Simulation summary

- GdTa4O12 (space group Pm): HSE06 calculated band gap Eg 1.5 eV